DFT results

At the r2SCAN+U level, a neutral missing vanadium atom in A-phase vanadium dioxide [No. 130] (vanadium chemical potential at its upper limit) shows a ΔM$_{net}$ of 3 μ_B.